Simulation summary

DFT-r2SCAN predicts that V2OsBe3 (P63/mmc) has a formation energy of -0.23 eV atom⁻¹.
DFT-r2SCAN predicts that W3O6(BO3)2 (P1) has a formation energy of -2.34 eV atom⁻¹.
DFT-r2SCAN gives Nb3Si (I-42m) a formation energy of -0.45 eV atom⁻¹.
DFT-r2SCAN predicts that RaSeO4 (I41/a) has a formation energy of -1.81 eV atom⁻¹.
DFT-r2SCAN gives PbGe4O9 (C2) a formation energy of -1.74 eV atom⁻¹.
DFT-r2SCAN gives TcAsS (P-1) a formation energy of -0.34 eV atom⁻¹.
DFT-r2SCAN predicts that LiLuO2 (C2/m) has a formation energy of -3.15 eV atom⁻¹.
DFT-r2SCAN predicts that FeCrS3 (Pnma) has a formation energy of -0.74 eV atom⁻¹.